{"compound": "tetragonal BeCd4SeTe4", "space_group": "I-4m2", "method": "DFT-LDA", "volume of the unit cell (Z = 2) [Å³]": 589.2, "volume per atom [Å³]": 29.46}
{"compound": "Rb3TlCu2Nb2O2Te6", "space_group": "P21", "method": "r2SCAN meta-GGA", "volume of the unit cell [Å³]": 1077, "number of atoms in the cell": 32}
{"compound": "tetragonal AgCaAsO4", "space_group": "I-4", "method": "vdW-DF-cx", "remark": "doubtful: it relaxed to a cell whose proportions differ from the given one's by over 8%", "volume of the unit cell (14 atoms) [Å³]": 246.4, "volume per atom [Å³]": 17.60}
{"compound": "orthorhombic CClN", "space_group": "Imm2", "method": "HSE06+D3", "volume of the unit cell (6 atoms) [Å³]": 137.6, "volume per atom [Å³]": 22.94}
{"compound": "orthorhombic thallium tantalum sulfide TlTaS3", "space_group": "Pnma", "method": "PET-OMat-S (machine-learned potential)", "volume of the unit cell (20 atoms) [Å³]": 492.4}
{"compound": "triclinic gallium rhenium iodide GaReI6", "space_group": "P-1", "method": "r2SCAN+rVV10", "volume of the unit cell (Z = 6) [Å³]": 2025, "volume per atom [Å³]": 42.18}
{"compound": "trigonal Ga2InNAs2", "space_group": "P3m1", "method": "PBE+D3(BJ)", "volume of the unit cell [Å³]": 123.8, "number of formula units Z": 1}
{"compound": "hexagonal intermetallic MgNi2Cu3", "space_group": "P6/mmm", "method": "vdW-DF3-opt2", "volume of the unit cell [Å³]": 78.29, "number of formula units Z": 1, "volume per atom [Å³]": 13.05}
{"compound": "trigonal ZnCd5Se4Te2", "space_group": "P3m1", "method": "Stillinger-Weber (force field)", "volume of the unit cell [Å³]": 343.8, "number of formula units Z": 1}
{"compound": "Au5Zn", "space_group": "P-62m", "method": "SevenNet-l3i5 (machine-learned potential)", "volume of the unit cell (6 atoms) [Å³]": 105.3, "volume per atom [Å³]": 17.54}
{"compound": "bct protactinium", "method": "r2SCAN+SOC", "volume of the unit cell [Å³]": 49.36, "number of atoms in the cell": 2, "volume per atom [Å³]": 24.68}
{"compound": "Au2In3", "space_group": "P-3m1", "method": "r2SCAN+SOC", "volume of the unit cell [Å³]": 115.2, "number of atoms in the cell": 5}